DFT results

| Compound | Symmetry | Theory | Result | lab value |
|---|---|---|---|---|
| KPdU2S4 | Cmcm | r2SCAN meta-GGA | convex hull distance ΔE$_{hull}$ 15 meV/atom; atomization energy per atom 5.08 eV per atom; theoretical density 6.54 g/cc; E$_{form}$ (SOC) -1.607 eV per atom | - |
| TlInSnBr$_6$ | No. 149 | r²SCAN+rVV10 | convex hull distance ΔE$_{hull}$ 53 meV/atom; atomization energy per atom 2.83 eV per atom; theoretical density 4.76 g/cc; E$_{form}$ (SOC) -0.872 eV per atom | - |
| Ag2InGaO4 | P-3m1 | r2SCAN meta-GGA | convex hull distance ΔE$_{hull}$ 49 meV/atom; atomization energy per atom 4.08 eV per atom; theoretical density 7.23 g/cc | - |
| Li$_2$FeO$_2$ | No. 12 | r²SCAN+U | convex hull distance ΔE$_{hull}$ 66 meV/atom; theoretical density 3.78 g/cc | - |
| BiMgTi(PO4)3 | R3c | r2SCAN meta-GGA | convex hull distance ΔE$_{hull}$ 102 meV/atom; atomization energy per atom 5.41 eV per atom; theoretical density 4.22 g/cc; E$_{form}$ (SOC) -2.442 eV per atom | - |
| Cs3NaU3S8 | R-3m | r²SCAN+rVV10 | convex hull distance ΔE$_{hull}$ 19 meV/atom; atomization energy per atom 4.80 eV per atom; theoretical density 5.02 g/cc; E$_{form}$ (SOC) -1.725 eV per atom | - |
| Sr$_2$LuWO$_6$ | No. 12 | r²SCAN+U | convex hull distance ΔE$_{hull}$ 2 meV/atom; theoretical density 7.65 g/cc | - |
| quadruple perovskite CaCu3Mn4O12 | Im-3 | r²SCAN+U | convex hull distance ΔE$_{hull}$ 1 meV/atom; theoretical density 5.72 g/cc | - |
| MoP4O12 | C2/c | r²SCAN+U | convex hull distance ΔE$_{hull}$ 33 meV/atom; theoretical density 3.13 g/cc | MoP4O12 (phase not stated): density 3.28 g/cm³ (powder, 273 K) |
| KPtPaS3 | Cmcm | r2SCAN meta-GGA | convex hull distance ΔE$_{hull}$ 23 meV/atom; atomization energy per atom 5.14 eV per atom; theoretical density 6.58 g/cc; E$_{form}$ (SOC) -1.507 eV per atom | - |
| NaVO2(IO3)2·H2O | P21 | r²SCAN+rVV10 | convex hull distance ΔE$_{hull}$ 0.0 meV/atom; atomization energy per atom 3.83 eV per atom; theoretical density 4.11 g/cc; E$_{form}$ (SOC) -1.202 eV per atom | - |
| RbSbF$_5$ | No. 1 | r2SCAN meta-GGA | convex hull distance ΔE$_{hull}$ 29 meV/atom; atomization energy per atom 3.84 eV per atom; theoretical density 3.96 g/cc; E$_{form}$ (SOC) -2.732 eV per atom | - |
| C$_{15}$H$_{17}$Cl$_2$NO$_2$ | No. 2 | r²SCAN+rVV10 | convex hull distance ΔE$_{hull}$ 217 meV/atom; atomization energy per atom 4.74 eV per atom; theoretical density 1.48 g/cc | - |
| C$_{20}$H$_{14}$O$_{10}$Zn | No. 2 | r²SCAN+rVV10 | convex hull distance ΔE$_{hull}$ 190 meV/atom; atomization energy per atom 5.31 eV per atom; theoretical density 1.93 g/cc | - |
| LiSrBiCl$_6$ | No. 163 | r²SCAN+rVV10 | convex hull distance ΔE$_{hull}$ 65 meV/atom; atomization energy per atom 3.48 eV per atom; theoretical density 3.51 g/cc; E$_{form}$ (SOC) -1.882 eV per atom | - |
| FeZrBr$_7$ | No. 7 | r²SCAN+U+rVV10 | convex hull distance ΔE$_{hull}$ 63 meV/atom; theoretical density 3.75 g/cc | - |